Simulation summary

The (101̄1) facet of InCoZr (P6̄2m) was studied in r2SCAN, where its surface energy γ equals 1.75 J m-2.
CrNiCs₂S₄ (Fddd) was studied in r2SCAN, where its mean sphere-integrated spin moment per Ni atom equals 0.31 Bohr magnetons and its mean sphere-integrated spin moment per Cr atom equals 0.40 Bohr magnetons.
RhCaP (I4₁md) was studied in r2SCAN, where its unscreened Drude plasma energy equals 3.35 eV, its minimum unscreened ħω_p over polarizations equals 3.16 eV, its energy of the lowest plasmon mode equals 15.70 eV, its localised surface plasmon Q factor (−ε1/ε2) for 633 nm light equals 0.21, its solar energy absorption of an opaque layer equals 45 % and its luminous transmittance of a 10 nm thick film equals 32 %.
ThTlLiS₃ (Cmcm) was studied in r2SCAN+rVV10, where its energy spacing of the two uppermost valence bands equals 0.22 eV.
Ir₂TbB₂ (Fddd) was studied in r2SCAN, where its Tb 5d orbital occupancy per atom equals 1.9, its centre of gravity of the occupied Tb 5d states with respect to the Fermi energy equals -3.46 eV, its Ir 5d orbital occupancy per atom equals 7.8, its centre of gravity of the occupied Ir 5d states with respect to the Fermi energy equals -4.22 eV, its B 2p orbital occupancy per atom equals 2.5 and its centre of gravity of the occupied B 2p states with respect to the Fermi energy equals -4.66 eV.
GaMgLa₂ (P4/mmm) was studied in r2SCAN, where its K0 equals 41 GPa.
Within r2SCAN+rVV10 with HSE06 band edges, Eu on Bi's site in Bi2TeS2 (R3m) (site 3a at 0 0 0.21, in the growth that favours it most) is found to have an energy of defect formation with the Fermi level at the gap centre of 0.40 eV.
The point defect V_F in Zr₆SrO₂F₂₂ (P6₃mc) (site at 0 0 0.31, multiplicity 2, Wyckoff letter a) was studied in r2SCAN with HSE06 band edges (remark: The perfect crystal gains by a distortion that a defect or a carrier set off in another calculation, so it is probably unstable at 0 K, and these numbers are for the undistorted form; Its formation energy is below zero at every Fermi level, so either the crystal takes up this defect in bulk, or a competing phase that would limit it isn't listed), where its unpaired-spin count for q = +1 equals 0.00, its unpaired-spin count for q = 0 equals 1 and its unpaired-spin count for q = -1 equals 0.00.
ordered InTe₀.₇₅Se₀.₂₅ (P2/c) was studied in r2SCAN+rVV10, where its In 5s partial density of states at the Fermi level per eV per In atom equals 0.34, its In 5p partial density of states at the Fermi level per eV per In atom equals 0.17, its Te 5s partial density of states at the Fermi level per eV per Te atom equals 0.020, its Te 5p partial density of states at the Fermi level per eV per Te atom equals 0.36 and its Se 4p partial density of states at the Fermi level per eV per Se atom equals 0.38.
Within r2SCAN, NiScSi₃ (Cmmm) is found to have a reflectivity for light of wavelength 450 nm of 51 %, a reflectivity for light of wavelength 550 nm of 52 %, a reflectivity for light of wavelength 633 nm of 52 % and a reflectivity for light of wavelength 650 nm of 52 %.
HfFeRuSi (F-43m) was studied in r2SCAN (remark: without LO-TO splitting), where its highest optical phonon frequency at Γ equals 272 cm^-1.
Within r2SCAN+U, FeGa2O4 (I41/amd) is found to have a density-of-states mass of conduction electrons of 0.30 m0, a conduction band effective density of states Nc at 300 K of 4.1e+18 cm⁻³, a spacing of the two lowest conduction bands in the spin channel of the CBM of 1.58 eV, an effective mass (holes) of 3.9 m0, a mh* (DOS) of 3.5 m0 and an effective density of states for holes at T = 300 K of 1.6e+20 cm⁻³.
The point defect Te_Zn in ZnMg₂Te₃ (Cc) was studied in r2SCAN+rVV10 with HSE06 band edges, where its ZPL (h⁺ capture at q = -1) equals 1.73 eV, its Franck–Condon relaxation energy on hole trapping by the -1 charge state equals 0.90 eV, its mean energy of the phonons coupled to hole capture by a centre of charge -1 equals 11 meV, its Huang–Rhys factor S (lower bound, hole capture, q = -1) equals 81.1, its crossing-point barrier for nonradiative multiphonon hole capture by the center in charge state -1 equals 0.20 eV and its Eem (radiative h⁺ capture, initial charge -1) equals 0.84 eV.
Within r2SCAN, Rh6Ga5Al (Immm) is found to have an ε″ (interband, 0.5 eV) of 11, an ε″ (interband, 0.75 eV) of 18, an ε″ (interband, 1 eV) of 20, an ε″ (interband, 1.25 eV) of 18, an ε″ (interband, 1.5 eV) of 17 and an ε″ (interband, 2 eV) of 12.
CuErP₂ (Pnma) was studied in r2SCAN, where its ε″ (interband, 0.5 eV) equals 11, its ε″ (interband, 0.75 eV) equals 9.9, its ε″ (interband, 1 eV) equals 13, its ε″ (interband, 1.25 eV) equals 13, its ε″ (interband, 1.5 eV) equals 15 and its ε″ (interband, 2 eV) equals 13.
MoNbPaO₆ (P3̄1c) was studied in r2SCAN+U, where its average Bader volume per Pa atom equals 16.1 Å3, its average Bader volume per Nb atom equals 10.1 Å3, its average Bader volume per Mo atom equals 13.3 Å3 and its average Bader volume per O atom equals 12.8 Å3.
Rh₂RuLa₄ (C2/m) was studied in r2SCAN, where its λe-ph equals 0.40, its share of the total EPC constant due to the three lowest-frequency phonon branches equals 29 %, its superconducting transition temperature equals 0.17 K, its anisotropic Tc equals 0.16 K, its McMillan Tc equals 0.19 K and its Allen-Dynes superconducting critical temperature equals 0.20 K.
Within r2SCAN+D3(BJ), ZrAs₂O₆F₂ (P3̄m1) (remark: doubtful) is found to have a lattice parameter c of 5.663 Å.
Within r2SCAN + SOC, electrons in Ba2Pt3O8 (C2/m) (remark: The undoped crystal's own electrons and holes change the coefficient by 10 μV/K or more up to 10¹⁸ per cm³ at 900 K, and the second set's often at heavier doping and lower temperature too. Those values hang on the gap, and on giving electrons and holes the same relaxation time. r2SCAN usually makes a gap too narrow. HSE06 gives these bands a gap of 2.56 eV) is found to have a thermopower at 600 K for a doping level of 1e+18 cm⁻³ of -757 μV/K, a thermopower at 600 K for a doping level of 1e+19 cm⁻³ of -558 μV/K, a thermopower at 600 K for a doping level of 1e+20 cm⁻³ of -360 μV/K and a thermopower at 600 K for a doping level of 1e+21 cm⁻³ of -162 μV/K.
Hg2Tl6SeS2 (C2/m) was studied in r2SCAN+rVV10, where its volume per atom equals 30.8 Å³ per atom.
Within optB88-vdW, CoCu₂Sr₂O₂S₂ (I4/mmm) is found to have a net magnetization of 0.21 μ_B/atom.
Within r2SCAN, NiRuSr₂Si₂ (P4̄m2) is found to have a K0 of 39 GPa.
Within r2SCAN with HSE06's shift, a-Se₆₈As₂₄Ga₈ (remark: a learned potential made the glass) is found to have a refractive index at 1550 nm of 2.774.
Electrons in LaSb3O9 (Cmcm) was studied in r2SCAN + SOC, where its thermopower at 900 K for a doping level of 1e+18 cm⁻³ equals -513 μV/K, its thermopower at 900 K for a doping level of 1e+19 cm⁻³ equals -317 μV/K and its thermopower at 900 K for a doping level of 1e+20 cm⁻³ equals -140 μV/K.